r²SCAN+rVV10 predicts that the silver mercury tin sulfide Ag$_2$HgSnS$_4$ (I$\bar{4}$2m, No. 121) has a nearest neighbours (Sn–S) of 2.42 Å, a nearest neighbours (Ag–S) of 2.53 Å and a nearest neighbours (Hg–S) of 2.57 Å.

HSE gives Sr$_4$As$_2$ClBr (P$\bar{1}$, No. 2) (6 GPa) a calculated smallest direct gap of 0.811 eV and a hole mass (harmonic mean over directions) of 0.310 m_e.

r²SCAN gives the yttrium iron germanide Y$_4$FeGe$_8$ (Pmm2, No. 25) an energy of formation of -0.61 eV per atom.

BEEF-vdW predicts that a Si$_\text{Al}$ center in Y-Zn-Al compound Y$_3$ZnAl$_2$ (P4/mmm, No. 123) (1 in every 8 substituted) has a substitution energy of -0.11 eV.